First-principles data

At the r²SCAN+rVV10 level, orthorhombic lanthanum yttriate (space group Pnma, no. 62) shows a unit-cell volume of 302.8 Å³ and a number of formula units Z of 4. According to r2SCAN meta-GGA, Ni3PtPd3Al (space group C2/c) has a volume of the unit cell of 423.8 Å³, a number of formula units Z of 4 and a volume per atom of 13.24 Å³. At the MACE-MPA-0 (machine-learned potential) level, Nb3VN4 (space group Pm-3m) shows a unit cell volume of 84.04 Å³ and a number of atoms in the cell of 8. At the PET-MAD-S 1.6 (machine-learned potential) level, CdSrBaAs2 (space group P3m1, no. 156) shows a unit cell volume (5 atoms) of 153.2 Å³ and a volume per atom of 30.64 Å³. At the DFT (PBEsol) level, InCuO3 (space group R3m, no. 160) shows a unit-cell volume (hexagonal axes, Z = 3) of 169.8 Å³ and a volume per atom of 11.32 Å³. According to MACE-MPA-0 (machine-learned potential), Mg2TiCd (space group P4/mmm) has a conventional cell volume (Z = 1) of 79.91 Å³. According to HSE06 hybrid DFT, chalcopyrite CdSiAs2 (space group I-42d) has a volume of the unit cell (Z = 4) of 382.8 Å³. According to vdW-DF3-opt1, SiTe2 (space group Ibam) has a unit cell volume (12 atoms) of 394.2 Å³ and a volume per atom of 32.85 Å³.